Calculated properties

We ran PBEsol+DMFT on ScTi5 (space group P-62m) and found that its Sommerfeld coefficient γ is 17.148 mJ/(mol K²).